| crystal | symmetry | functional | result |
|---|---|---|---|
| HfZrSi$_2$C$_4$ | P3m1 | r²SCAN | unit-cell volume 105.7 Å³; number of formula units Z 1; volume per atom 13.22 Å³ |
| RbGdTe$_4$ | P4/nbm | r²SCAN | cell volume (12 atoms) 436.6 Å³ |
| Hf$_2$ZrGeO$_8$ | Cmmm | r²SCAN | volume of the unit cell (Z = 2) 281.5 Å³ |
| In$_2$NAs | R3m | MACE-MPA-0 (machine-learned potential) | unit cell volume (hexagonal axes, 24 atoms) 536.2 Å³ |
| VWSi$_2$ | Pm | r²SCAN | unit-cell volume 383.0 Å³; number of atoms in the cell 28 |
| ScYN$_2$ | P4/mmm | DFT-LDA | unit cell volume (4 atoms) 50.06 Å³ |
| Hg2GeTe2Se2 | C2 | r2SCAN+rVV10 | cell volume V 414.1 Å³; number of atoms in the cell 14 |
| PtO | P4$_2$/m | GGA-PBEsol | unit-cell volume (Z = 8) 190.7 Å³ |
| Cs$_2$Ba$_3$Ag$_{18}$ | R$\bar{3}$m | r2SCAN+rVV10 | conventional cell volume (hexagonal axes) 1744 Å³; number of formula units Z 3 |
| Hf$_2$WPd | P4/mmm | r²SCAN | unit cell volume (Z = 1) 72.60 Å³ |
| B3C6PN2 | P1 | PET-OMAD-S (machine-learned potential) | unit cell volume (12 atoms) 79.24 Å³ |
| SrScIr$_2$Ga$_2$ | P$\bar{3}$m1 | optB88-vdW | unit cell volume (Z = 1) 123.1 Å³ |
| IrPd$_3$Al$_2$Bi | P4/nmm | GGA-PBEsol | volume of the conventional unit cell 223.4 Å³; number of formula units Z 2 |
| HfNbO4 | R-3m | GGA-PBE | unit cell volume (hexagonal axes) 192.0 Å³; number of atoms in the cell 18 |
| ThP$_2$S$_6$ | P4$_2$/m | r²SCAN | volume of the conventional unit cell (18 atoms) 488.5 Å³ |
| L10 CoPt | - | GGA-PBE | unit cell volume (Z = 1) 26.98 Å³ |
| Ni$_3$Zn | Pm$\bar{3}$m | HSE | unit cell volume 45.24 Å³; number of formula units Z 1 |
| GaIn$_3$N$_3$As | Pm | r2SCAN+rVV10 | unit cell volume 135.0 Å³; number of atoms in the cell 8; volume per atom 16.88 Å³ |
| InAlP$_2$ | P3m1 | GGA-PBEsol | volume of the unit cell 91.20 Å³; number of formula units Z 1; volume per atom 22.80 Å³ |
| Al$_9$O$_3$N$_7$ | R3m | r²SCAN | cell volume V (hexagonal axes) 571.7 Å³; number of formula units Z 3 |
| PaF$_5$ | I4/m | r2SCAN+rVV10 | volume of the unit cell (Z = 2) 180.5 Å³ |
| antifluorite Rb$_2$Se | - | MACE-MPA-0 (machine-learned potential) | volume of the conventional unit cell 549.7 Å³; number of atoms in the cell 12; volume per atom 45.81 Å³ |
| SnPtTe$_4$ | Imma | PET-MAD-S 1.6 (machine-learned potential) | unit-cell volume 758.5 Å³; number of atoms in the cell 24 |
| Ti$_3$AlGeSi$_4$ | Cmc2$_1$ | r²SCAN | unit cell volume (36 atoms) 529.2 Å³; volume per atom 14.70 Å³ |
| Ir$_2$CuZn | P4mm | vdW-DF2 | cell volume (4 atoms) 60.67 Å³ |
| Co$_2$SbAs | P$\bar{6}$m2 | r2SCAN+rVV10 | volume of the unit cell (4 atoms) 59.48 Å³ |
| In2S3 | Cc | r2SCAN+rVV10 | unit-cell volume (20 atoms) 517.6 Å³; volume per atom 25.88 Å³ |
| KLiLu2O4 | P-3m1 | HSE | unit cell volume 118.5 Å³; number of atoms in the cell 8; volume per atom 14.81 Å³ |
| TiCu2Ga | Fm-3m | DFT-LDA | unit-cell volume (Z = 4) 202.3 Å³ |
| Be$_3$As$_2$ | P6$_3$/mmc | r2SCAN+rVV10 | conventional cell volume (10 atoms) 152.5 Å³ |
| K$_2$RuBr$_2$Cl$_4$ | Fmmm | r2SCAN+rVV10 | volume of the conventional unit cell (36 atoms) 955.8 Å³ |
| CaLaPt$_4$In$_2$ | P$\bar{6}$m2 | PET-OMAD-S (machine-learned potential) | volume of the conventional unit cell (8 atoms) 166.4 Å³; volume per atom 20.80 Å³ |